Pr₃Nb₂N₆ (I4/mmm) by r²SCAN (remark: 4f moments left out) => total magnetic moment per atom 0.00 μB per atom